Calculated properties

According to PET-OMat-S (machine-learned potential), C3 Hf2 Mo2 N1 (Pmmm) has a unit cell volume (8 atoms) of 91.14 Å³. At the r2SCAN level, Ag1 Cs1 Hg1 Se2 (I-4m2) shows a volume of the unit cell (Z = 2) of 294.1 Å³. At the r²SCAN+rVV10 level, Pt3P4 (P21/c) shows a cell volume of 1082 Å³ and a number of formula units Z of 10. At the PBEsol level, Ta2IrCo5 (Amm2) shows a cell volume V of 195.6 Å³ and a number of formula units Z of 2.